Calculated properties

Within r2SCAN+rVV10, melt-quenched amorphous NbLaTaSiOx (Nb:La:Ta:Si = 78:8:8:6) (remark: a learned potential made the glass; this method failed its lab check; its conductivities tend to be low) is found to have an AF thermal conductivity at 600 K of 0.828 W/m-K.

Within HSE06 hybrid DFT, rhombohedral Zn2CoWO6 (zinc cobalt tungsten oxide) (R3) is found to have a maximum absolute site-projected moment within Co spheres of 2.61 μB.